First-principles data

| compound | symmetry | functional | remark | result |
|---|---|---|---|---|
| rhombohedral MgZr2Te3 | R3m | DFT-r2SCAN | - | unit cell volume (hexagonal axes) 447.8 Å³; number of atoms in the cell 18; volume per atom 24.88 Å³ |
| tetragonal Ba2MnCrO6 | P4/mmm | DFT-PBEsol | not the ground state | unit cell volume 118.9 Å³; number of atoms in the cell 10 |
| rhombohedral La2Pd6P | R-3m | DFT-r2SCAN | - | volume of the conventional unit cell (hexagonal axes) 500.6 Å³; number of formula units Z 3 |
| tetragonal ZrCrN | P4/nmm | DFT-HSE06 | - | unit cell volume (Z = 2) 71.74 Å³ |
| tetragonal Pt4Cu3Ge | I4/mmm | DFT-r2SCAN | - | unit cell volume 219.7 Å³; number of formula units Z 2; volume per atom 13.73 Å³ |
| triclinic C14H18Cl2N2O2 | P-1 | r2SCAN+rVV10 | - | unit cell volume 355.3 Å³; number of formula units Z 1; volume per atom 9.350 Å³ |
| tetragonal Cu2WSe4 | P-42m | DFT (LDA) | - | volume of the conventional unit cell (7 atoms) 157.6 Å³ |
| orthorhombic AgAlSeS | I2_12_12_1 | vdW-DF-cx | - | conventional cell volume 366.4 Å³; number of formula units Z 4; volume per atom 22.90 Å³ |
| BaCoS2O8 | C2/m | LDA+U | - | conventional cell volume (Z = 2) 311.9 Å³ |
| LaRuRhSiP | C2 | DFT-r2SCAN | - | volume of the conventional unit cell (Z = 2) 172.7 Å³ |
| rhombohedral MnMgC2O6 | R-3 | HISS | - | volume of the unit cell (hexagonal axes, Z = 3) 291.7 Å³ |
| triclinic HfV6Rh | P1 | DFT-r2SCAN | - | unit cell volume (Z = 10) 1150 Å³ |
| orthorhombic ReTiSe4 | Cmmm | DFT-PBEsol | - | volume of the conventional unit cell 250.7 Å³; number of atoms in the cell 12; volume per atom 20.89 Å³ |
| FeSiO3 | Pbca | B3LYP | - | conventional cell volume 926.4 Å³; number of atoms in the cell 80 |
| cubic VIr3 | Pm-3m | DFT (LDA) | - | unit-cell volume (Z = 1) 53.48 Å³; volume per atom 13.37 Å³ |
| hexagonal BaTiS3 | P6_3/mmc | DFT-PBE | - | unit cell volume (10 atoms) 232.7 Å³; volume per atom 23.27 Å³ |
| AlIn | P4/mmm | DFT (LDA) | - | unit cell volume 41.11 Å³; number of atoms in the cell 2; volume per atom 20.55 Å³ |
| tetragonal Cd3Zn12RuSe16 | I-42m | r2SCANh | - | cell volume 1525 Å³; number of formula units Z 2 |
| WZ AlAs | - | GFN1-xTB (tight binding) | - | unit cell volume (4 atoms) 86.76 Å³ |
| trigonal BaGaSiH | P3m1 | PBEsol+D3 | - | unit cell volume 78.73 Å³; number of atoms in the cell 4 |
| cubic Cu3NF3 | Pm-3m | PET-MAD-S 1.6 (machine-learned potential) | - | cell volume V (7 atoms) 72.17 Å³ |
| TbY3Al8 | R3m | DFT-r2SCAN | - | cell volume (hexagonal axes, Z = 3) 727.2 Å³ |
| orthorhombic Cu2Al | Cmcm | DFT-PBEsol | - | conventional cell volume 147.3 Å³; number of formula units Z 4; volume per atom 12.28 Å³ |
| FeGa | Cmcm | DFT-PBEsol | not the ground state | unit cell volume (Z = 4) 99.68 Å³ |
| rhombohedral PbZn4SeTe4 | R3m | DFT-r2SCAN | - | volume of the conventional unit cell (hexagonal axes) 907.5 Å³; number of atoms in the cell 30; volume per atom 30.25 Å³ |
| tetragonal CsCaSb | P4/nmm | r2SCANh | - | volume of the unit cell 261.7 Å³; number of formula units Z 2 |
| hexagonal DyRhIn | P-62m | DFT-r2SCAN | - | unit cell volume 188.5 Å³; number of atoms in the cell 9 |
| trigonal Hf2NbCN2 | P3m1 | DFT-r2SCAN | - | unit-cell volume (6 atoms) 69.53 Å³ |
| Ba2LaRuO6 | C2/m | DFT-r2SCAN | - | unit cell volume 313.6 Å³; number of formula units Z 2 |
| tetragonal BaCrRuH7 | P4_2/mmc | DFT-r2SCAN | - | unit cell volume 223.6 Å³; number of atoms in the cell 20 |
| monoclinic InGa3N2Sb2 | Cm | MACE-MPA-0 (machine-learned potential) | - | cell volume 356.6 Å³; number of atoms in the cell 16 |
| rhombohedral ScInGa2O6 | R3 | WC | - | volume of the unit cell (hexagonal axes, Z = 3) 328.2 Å³ |